First-principles data

RhPt2 (I41/amd) by DFT-PBEsol => cell volume 348.4 Å³, number of atoms in the cell 24